Simulation summary

silver zinc indium selenide AgZnInSe<sub>3</sub> (Cm, #8) by SevenNet-0+D3(BJ) (machine-learned potential) -> unit cell volume 312.4 Å³, number of formula units Z 2
In<sub>6</sub>Sb<sub>5</sub>N (P31m, #157) by r2SCAN meta-GGA -> unit cell volume (12 atoms) 370.9 Å³
Sr<sub>2</sub>MgO<sub>2</sub>ClBr (I4mm, #107) by MS1 -> unit cell volume (14 atoms) 276.7 Å³
intermetallic MnPtNi<sub>6</sub> (P4/mmm, #123) by GGA-PBEsol -> unit cell volume 89.98 Å³, number of formula units Z 1
In<sub>3</sub>B<sub>2</sub>P<sub>2</sub>Sb<sub>3</sub> (R3m, #160) by r2SCAN meta-GGA -> unit cell volume (hexagonal axes, Z = 3) 742.6 Å³, volume per atom 24.75 Å³
intermetallic Sc<sub>12</sub>Ni<sub>6</sub>Bi (Im-3, #204) by r2SCAN meta-GGA -> unit cell volume (Z = 2) 742.5 Å³
scandium aluminum nitride Sc<sub>2</sub>AlN<sub>3</sub> (P2/m, #10) by DFT-LDA -> unit cell volume 120.3 Å³, number of formula units Z 2
calcium magnesium hydride Ca<sub>2</sub>MgH<sub>6</sub> (P-3m1, #164) by HSE06 hybrid DFT -> unit cell volume (9 atoms) 93.48 Å³
intermetallic RhAl<sub>3</sub> (P4/mmm, #123) by WC -> unit cell volume 60.37 Å³, number of formula units Z 1
zinc aluminum arsenide Zn<sub>3</sub>Al<sub>2</sub>As<sub>4</sub> (P-42m, #111) by r2SCAN+rVV10 -> unit cell volume 189.9 Å³, number of atoms in the cell 9, volume per atom 21.10 Å³
Sb<sub>4</sub>AlP<sub>4</sub>As (I-4m2, #119) by GGA-PBEsol -> unit cell volume (20 atoms) 521.6 Å³, volume per atom 26.08 Å³
Au₂HgSnTe₄ (I4̄2m, no. 121) by GGA-PBEsol -> unit cell volume 520.7 Å³, number of formula units Z 2
Cs<sub>4</sub>Au<sub>2</sub>PBi (Amm2, #38) by TPSS -> unit cell volume (Z = 2) 649.3 Å³, volume per atom 40.58 Å³
Ca<sub>2</sub>GeO<sub>4</sub> (I4<sub>1</sub>/acd, #142) by r2SCAN meta-GGA -> unit cell volume 651.8 Å³, number of atoms in the cell 56, volume per atom 11.64 Å³
thallium palladium fluoride TlPd<sub>2</sub>F<sub>5</sub> (Imma, #74) by r2SCAN meta-GGA -> unit cell volume (32 atoms) 516.5 Å³
AgAlS2 (Amm2) by PET-OMat-S (machine-learned potential) -> unit cell volume 701.8 Å³, number of formula units Z 8
scandium iron phosphide ScFe<sub>6</sub>P<sub>4</sub> (P-6m2, #187) by r2SCAN meta-GGA -> unit cell volume 131.6 Å³, number of formula units Z 1
tantalum tungsten boride Ta<sub>3</sub>WB<sub>3</sub> (Cmcm, #63) by GGA-PBE -> unit cell volume (Z = 4) 337.7 Å³
intermetallic AgCu<sub>5</sub>Al<sub>2</sub> (R-3m, #166) by GGA-PBE -> unit cell volume (hexagonal axes) 322.6 Å³, number of atoms in the cell 24
intermetallic LiRaPt (P6<sub>3</sub>/mmc, #194) by r2SCAN meta-GGA -> unit cell volume (6 atoms) 160.4 Å³
ZrPbSi<sub>3</sub>Ge<sub>5</sub> (P1, #1) by GGA-PBEsol -> unit cell volume (10 atoms) 210.1 Å³, volume per atom 21.01 Å³
zinc tin nitride ZnSnN<sub>2</sub> (Cm, #8) by GGA-PBE -> unit cell volume 112.3 Å³, number of atoms in the cell 8
Nb<sub>4</sub>C<sub>2</sub>SiSn (P-6m2, #187) by GGA-PBEsol -> unit cell volume 116.6 Å³, number of formula units Z 1
SiC (P-6m2) by SevenNet-l3i5 (machine-learned potential) -> unit cell volume (Z = 1) 16.55 Å³